First-principles data

formula	space group	functional	isochoric heat capacity (50 K) [J/(mol K)]	isochoric heat capacity (100 K) [J/(mol K)]	isochoric heat capacity (200 K) [J/(mol K)]	isochoric heat capacity (298 K) [J/(mol K)]	isochoric heat capacity (600 K) [J/(mol K)]	isochoric heat capacity (1000 K) [J/(mol K)]
SrMg2F6	P-31m	r2SCAN	32.4	84.6	156.6	187.2	214.2	220.5
Cu$_4$SiP$_8$	I4$_1$/a	r2SCAN	58	140	235	277	311	320
ordered Ba$_{0.5}$Ca$_{0.5}$SeO$_4$	R-3	r2SCAN	30.6	60.0	93.0	111.6	136.2	144.0
K$_2$MnO$_4$	Pnma	r2SCAN+U	48.3	87.5	121.8	138.6	161.7	169.4